Computed values

With PET-OMat-S (machine-learned potential), we obtain for Co4NbGe6 (I-42m) a ΔHf of -0.1 eV per atom.
With MACE-MPA-0 (machine-learned potential), we obtain for RbKAuAs (P21/m) (-0.75% biaxial strain in the (010) plane) an energy difference ΔE with respect to the unstrained lattice of 0.477 meV per atom and a mean biaxial stress (tension positive) of -0.320 GPa.
With r²SCAN, we obtain for silver diphosphide (P21/c) a ΔHf of -0.1 eV per atom. Experimentally, it has a formation enthalpy of -11 kcal/mol (298 K).
With HSE, we obtain for murdochite-type MnNi6O8 (Fm-3m) a calculated band gap of 3.6 eV.
With r2SCAN + SOC, we obtain for ZrTi2Ni4Sb4 (I-42m) (remark: The undoped crystal's own electrons and holes change the coefficient by 10 μV/K or more up to 10¹⁸ per cm³ at 600 K and up to 10¹⁹ at 900 K, and the second set's often at heavier doping and lower temperature too. Those values, of which some even have their sign reversed, hang on the gap, and on giving electrons and holes the same relaxation time. HSE06 gives these bands a gap of 0.92 eV) an intrinsic σ/τ at 600 K of 0.0075 ×10¹⁸ per Ω m s and an intrinsic σ/τ at 900 K of 0.18 ×10¹⁸ per Ω m s.
Calculations on the (01-11) surface of Hf3IrPtCuInSnSb (P3m1) with r²SCAN (remark: may be polar) yield a specific surface energy of 1.7 J/m².
With r²SCAN, we obtain for Pd2ScY2 (P4/mbm) a dip position in the reflection spectrum of 420 nm and a dip reflectance of 34 %.
Calculations on a substitutional copper impurity at the nickel site (site 2 of 2) in Ni2MgSbO6 (R3) (substitution level 1/8) with r²SCAN (remark: doubtful) yield a cell length a of 5.068 angstrom, a c-axis length of 13.80 angstrom, a doped-site bond distance d_avg, averaged over the 6 nearest neighbours of 2.029 angstrom and a change in average atomic volume of 0.245 %.